DFT results

* orthorhombic ScCo5Ga7 in Imm2: r²SCAN unscreened plasma frequency 3.17 eV, r.m.s. Fermi speed 3.42 ×10⁵ m/s, ρ0λ product 19.4 ×10⁻¹⁶ Ω m², ħω_p,min 2.65 eV, max. plasma freq. 3.66 eV, electrical resistivity times electron mean free path (ρ·λ) for transport along the best axis 15.6 ×10⁻¹⁶ Ω m²
* orthorhombic Y6Rh2Ge in Immm: r²SCAN unscreened plasma frequency 1.83 eV, r.m.s. Fermi speed 2.48 ×10⁵ m/s, ρ0λ product 39.1 ×10⁻¹⁶ Ω m², ħω_p,min 1.55 eV, max. plasma freq. 2.07 eV, electrical resistivity times electron mean free path (ρ·λ) for transport along the best axis 29.6 ×10⁻¹⁶ Ω m²
* orthorhombic TiPt2Al2 in Pmmn: r²SCAN unscreened plasma frequency 3.65 eV, r.m.s. Fermi speed 4.25 ×10⁵ m/s, ρ0λ product 16.7 ×10⁻¹⁶ Ω m², ħω_p,min 1.80 eV, max. plasma freq. 4.42 eV, electrical resistivity times electron mean free path (ρ·λ) for transport along the best axis 11.7 ×10⁻¹⁶ Ω m²
* orthorhombic NbRuRhPd in Pmmm: r²SCAN unscreened plasma frequency 5.50 eV, r.m.s. Fermi speed 5.06 ×10⁵ m/s, ρ0λ product 8.98 ×10⁻¹⁶ Ω m², ħω_p,min 4.92 eV, max. plasma freq. 6.21 eV, electrical resistivity times electron mean free path (ρ·λ) for transport along the best axis 7.14 ×10⁻¹⁶ Ω m²
* hexagonal Sc4C2BiP in P-6m2: r²SCAN unscreened plasma frequency 4.28 eV, r.m.s. Fermi speed 8.58 ×10⁵ m/s, ρ0λ product 25.2 ×10⁻¹⁶ Ω m², ħω_p,min 0.08 eV, max. plasma freq. 5.24 eV, electrical resistivity times electron mean free path (ρ·λ) for transport along the best axis 16.8 ×10⁻¹⁶ Ω m²
* tetragonal Sc2Ru5AlSi2 in P4/mbm: r²SCAN unscreened plasma frequency 3.42 eV, r.m.s. Fermi speed 3.34 ×10⁵ m/s, ρ0λ product 15.7 ×10⁻¹⁶ Ω m², ħω_p,min 2.53 eV, max. plasma freq. 4.73 eV, electrical resistivity times electron mean free path (ρ·λ) for transport along the best axis 8.92 ×10⁻¹⁶ Ω m²
* monoclinic Ba2Sr4Ca5 in C2/m: r²SCAN unscreened plasma frequency 1.32 eV, r.m.s. Fermi speed 2.02 ×10⁵ m/s, ρ0λ product 62.5 ×10⁻¹⁶ Ω m², ħω_p,min 1.03 eV, max. plasma freq. 1.65 eV, electrical resistivity times electron mean free path (ρ·λ) for transport along the best axis 41.7 ×10⁻¹⁶ Ω m²